Formula  Symmetry  Method  Result
trigonal GdAl₂C₂  P3̄m1, #164  DFT (r2SCAN)  cell volume V 65.15 Å³; number of formula units Z 1
trigonal RaCoO₆At  P312, #149  PET-MAD-S 1.6 (machine-learned potential)  cell volume V 139.0 Å³; number of atoms in the cell 9
cubic Sr₃PbTe₄  Pm3̄m, #221  PET-OMAD-S (machine-learned potential)  cell volume V 283.3 Å³; number of atoms in the cell 8
orthorhombic Ba₂TiO₄  Pnma, #62  DFT (r2SCAN)  cell volume V (28 atoms) 565.6 Å³
rhombohedral CsYTl₂I₆  R3, #146  r²SCAN+SOC  cell volume V (hexagonal axes) 1509 Å³; number of formula units Z 3
orthorhombic SiSn  Fmmm, #69  DFT (PBEsol)  cell volume V 450.7 Å³; number of formula units Z 8; volume per atom 28.17 Å³
monoclinic Ga₃BNP₃  Cm, #8  DFT (LDA)  cell volume V 246.1 Å³; number of atoms in the cell 16; volume per atom 15.38 Å³
Td-WTe₂  -  rev-vdW-DF2  cell volume V (Z = 4) 312.5 Å³
tetragonal SrZrO₃  -  rigid-ion Morse (force field)  cell volume V 282.4 Å³; number of atoms in the cell 20
monoclinic KRbCd₂Ir₂Cl₁₂  C2, #5  DFT (PBEsol)  cell volume V 1024 Å³; number of formula units Z 2
orthorhombic HfCo₃Ga₂  Cmmm, #65  DFT (r2SCAN)  cell volume V (Z = 4) 314.2 Å³; volume per atom 13.09 Å³
TaNi  P4/nmm  DFT (r2SCAN)  cell volume V (4 atoms) 57.02 Å³
orthorhombic ordered Ge₀.₅Si₀.₅O₂  Pmmm, #47  DFT (PBE)  cell volume V (12 atoms) 106.7 Å³
monoclinic ordered Y₂Zr₀.₅Ti₀.₅Zn₃  C2/m, #12  DFT (r2SCAN)  cell volume V (24 atoms) 498.4 Å³
orthorhombic SrGa₂Te₄  Cccm, #66  r²SCAN+rVV10  cell volume V (28 atoms) 918.4 Å³
Zn2SnTe3  P-3m1  DFT (PBEsol)  cell volume V (Z = 1) 150.2 Å³